DFT results

Calculations on Cu and Ga on each other's sites in Cu3Ga2(SeO3)6 (space group P21/c) (charge: 0) with r2SCAN yield a site-exchange energy for two neighboring atoms of 1.00 eV.

Calculations on IrSr3Ba (space group P2_1) with r²SCAN+rVV10 (remark: metallic, and in good metals electrons carry most of the heat) yield a bulk modulus divided by modulus of rigidity of 1.57, a longitudinal wave velocity of 2.56 km s⁻¹, a transverse wave speed cT of 1.50 km s⁻¹, a mean acoustic wave velocity of 1.67 km s⁻¹, a Debye temperature of 139 K and a minimum lattice thermal conductivity of 0.24 W/mK.

Calculations on SnNb2O6 (space group R3m) with r2SCAN (remark: signs depend on the cell's orientation) yield an electronic contribution to the Pockels coefficient r51 of -0.88 pm/V, an electronic contribution to the Pockels coefficient r33 of -3.14 pm/V, an electronic contribution to the Pockels coefficient r22 of 0.35 pm/V and an electronic contribution to the Pockels coefficient r13 of -0.86 pm/V.

With r2SCAN, we obtain for the (310) surface of CuAl2-type Ta2Ni (space group I4/mcm) (no spin) an electron work function of 4.16 eV.

Calculations on a Cl substitutional on O in Nd4Na5Si4O16F (space group I-4) (Wyckoff position 8g (0.11, 0.38, 0.03), chemical potential limit giving the lowest defect formation energy) with r²SCAN with HSE06 band edges yield a formation energy (EF = Eg/2) of 1.13 eV.

Calculations on Zn3La2Ba (space group P4/mmm) with r2SCAN yield a density of electronic states at εF of 0.70 per eV per atom.

With r²SCAN+rVV10, we obtain for ScK3Sb2S6 (space group C2/m) a shortest Sc–S distance of 2.63 Å, a shortest Sb–S distance of 2.76 Å and a shortest K–S distance of 3.11 Å.

Calculations on TiCeO4 (space group P2/c) with r2SCAN yield a volume per atom of 12.0 Å^3/atom.

With r²SCAN shifted to the HSE06 gap, we obtain for TiPbLi4O6 (space group C2) a threshold energy for direct absorption of 1 per micrometer of 3.93 eV, a computed optical absorption onset relative to Eg of 0.19 eV, a threshold energy for direct absorption of 10 per micrometer of 4.17 eV, a direct contribution to the absorption coefficient at 589 nm of 0.00 per μm and an ideal solar cell efficiency η (thickness L = 0.5 μm, direct absorption) of 0.1 %.

With PET-OMat-S (machine-learned potential), we obtain for Sr2CaO3 (space group P-3m1) (-0.5% biaxial strain in the (0001) plane) a lowest q = 0 optical phonon frequency ν_opt (minus sign if imaginary) of 94.47 cm^-1, an orientation-averaged phonon thermal conductivity at room temperature of 6.365 W/mK, a lattice thermal conductivity perpendicular to the c axis at room temperature of 6.180 W/mK, a c-axis component of the lattice thermal conductivity tensor at room temperature of 6.735 W/mK and an average κL at room temperature (isotopically pure) of 6.386 W/mK.

With r2SCAN, we obtain for AuPd12B4 (space group Im-3) a Pd 4d contribution to N(EF) in states per eV per Pd atom of 0.28, an Au 5d contribution to N(EF) in states per eV per Au atom of 0.20 and a B 2p contribution to N(EF) in states per eV per B atom of 0.27.

Calculations on nitratine (NaNO3) (space group R-3c) with r2SCAN yield an electron mass m* in the basal (ab) plane of 1.9 mₑ and a me* along c of 7.0 mₑ.

Calculations on NiV3P6O24 (space group P1) with r²SCAN+U yield a VB effective density of states at room temperature of 2.7e+20 per cm³, a splitting between the top valence band and the next same-spin band of 0.28 eV and an energy spacing ΔE between the α- and β-spin valence-band tops of 0.37 eV.

Calculations on In(101) on KMgF3(110) (cubic perovskite structure) with r²SCAN+rVV10 with HSE06 band edges yield an Ec − EF at the interface of 3.00 eV.

Calculations on W3Zr3Ge2Si (space group P-62m) with HSE06 yield a lowest q = 0 optical phonon frequency ν_opt (minus sign if imaginary) of 97.18 cm^-1.

Calculations on Ir3La8PTe3 (space group R-3m) with r²SCAN+rVV10 yield a volume per atom of 31.7 Å^3/atom.